[r2SCAN] NaNb10O18 (P21/c): volume per atom = 12.2 A^3/atom
[PBEsol+D3(BJ)] ZnCdMgSe3 (No. 156): computed direct gap Eg,dir = 1.054 eV
[HSE06] BiSr4SbO (No. 107), (110) face, outermost layer half a plane of Sr, subsurface Sr2BiSbO, from the bulk band edges: surface electron affinity (EA) = 1.05 eV
[HSE06] Pd(NO3)2·2H2O (No. 14): computed smallest valence-to-conduction band separation at the same k-point = 3.91 eV, computed electronic band gap Eg with SOC included = 3.85 eV
[r2SCAN] W5V6Ge (No. 71): average atomic basin volume of vanadium from Bader analysis = 10.2 Å^3, average atomic basin volume of tungsten from Bader analysis = 18.7 Å^3, average atomic basin volume of germanium from Bader analysis = 17.4 Å^3
[r2SCAN] full-Heusler AlTaFe2, at 300 K: upper cut-off frequency enclosing 50% of the integrated spectral thermal conductivity κ(ω) = 75 cm-1, upper cut-off frequency enclosing 90% of the integrated spectral thermal conductivity κ(ω) = 181 cm-1
[a hydrogen-like model (on r²SCAN+rVV10's band mass)] CdHgTeS (No. 160), substitutional sodium impurity at the cadmium site (remark: a hydrogen-like estimate): HSE06 defect acceptor level above the VBM = 0.05 eV, HSE06 trap depth of the deepest defect level, relative to the nearest band edge = 0.05 eV
[r²SCAN+rVV10] C13H14ClN3O3 (No. 2): computed band gap = 3.56 eV
[r2SCAN] LaMgNS (No. 160): formation energy = -1.61 eV per atom
[PBEsol] CuAu2Zn (P4mm): formation energy = -0.11 eV per atom
[r²SCAN+U] VSn3Ba4O12 (No. 139): avg. spin mag. moment per V (own + induced) = 1 μ_B
[r²SCAN+rVV10] CaSbTe2F (P4/nmm): computed electronic band gap Eg with SOC included = 0.00 eV
[r²SCAN+rVV10 with HSE06 band edges] Pnma LaAsTe(101) on I-42d CuAlTe2(001): Ev(film) - Ev(substrate) = 0.65 eV, Ec(film) - Ec(substrate) = -1.00 eV
[HSEsol] Ti3GeO8 (No. 10): computed smallest valence-to-conduction band separation at the same k-point = 3.25 eV, computed electronic band gap Eg with SOC included = 3.25 eV, volumetric mass density = 4.84 g/cm³, energy above the convex hull of competing phases = 21 meV per atom
[LDA] Re3Se4Te2 (No. 164): net spin moment = 0.27 μ_B/atom
[r²SCAN+rVV10] Pnma CsPbBr3(010) with a Pm-3m TbHg(100) overlayer (remark: this method failed a lab check: work of separation): ideal work of separation = 1.92 J/m^2
[HSE06] VCoKS3 (No. 11): computed band gap = 1.18 eV
[r2SCAN] Al2Cu2TeSe3 (No. 5), (20-1) face, outermost layer Cu, subsurface Se and, on the other side, outermost layer Se, subsurface Al: avg. surface energy γs = 0.43 J/m^2, average of the principal surface stresses (mean of both faces, tension positive) = -0.1 N/m
[r²SCAN+rVV10 with HSE06 band edges] MgI2/MoSTe vdW heterojunction (remark: this method failed a lab check: barrier for holes): Ev(bottom layer) - Ev(top layer) = 2.03 eV
[r2SCAN] Mg6ZnSn (P4/mmm): imaginary dielectric function ε2 (interband only) at 0.5 eV = 96, imaginary dielectric function ε2 (interband only) at 0.75 eV = 43, imaginary dielectric function ε2 (interband only) at 1 eV = 40, imaginary dielectric function ε2 (interband only) at 1.25 eV = 42, imaginary dielectric function ε2 (interband only) at 1.5 eV = 36, imaginary dielectric function ε2 (interband only) at 2 eV = 19
[r²SCAN+rVV10] C12H19NO4 (No. 4): C 2p electron count per atom (filled states) = 2.8, VBM-referenced center of mass of the occupied C 2p partial DOS = -4.45 eV, H 1s electron count per atom (filled states) = 0.6, VBM-referenced center of mass of the occupied H 1s partial DOS = -5.21 eV, O 2p electron count per atom (filled states) = 4.7, VBM-referenced center of mass of the occupied O 2p partial DOS = -2.89 eV
[r2SCAN] Pu2AcRb3O9 (No. 164): mh (∥ ab) = 4.5 m_e
[r2SCAN] IrRhSr6Ba2 (No. 225): size of the spin moment per barium atom with spin-orbit interaction included = 0.26 μ_B, size of the spin moment per rhodium atom with spin-orbit interaction included = 0.21 μ_B, net spin magnetisation including spin-orbit coupling = 2.46 μB per formula unit
[r2SCAN] AlZn3Pd2 (No. 15): nearest-neighbour Zn–Zn distance = 2.55 Å, distance between the nearest palladium and zinc atoms = 2.58 Å, distance between the nearest zinc and aluminum atoms = 2.63 Å